DFT results

r2SCAN gives tetragonal Hf$_{2}$Ba$_{3}$O$_{5}$S$_{2}$ [I4/mmm] (for T = 600 K) a lattice thermal conductivity along the a axis within a single 100 nm grain of 2.5 W/(m·K), an intragrain lattice thermal conductivity along b for a grain size of 100 nm of 2.5 W/(m·K) and a single-grain lattice thermal conductivity κ$_{l}$ (c axis, 100 nm grain) of 0.88 W/(m·K).